Q: What does SOGGA11 give for In$_2$Sn$_2$BiSb (Pm, monoclinic) (remark: doubtful: it includes the strain energy of another functional's geometry)?
A: The InSnSb–InSnBi mixing energy (P3m1 endmembers as reference) is 1.940 meV atom⁻¹.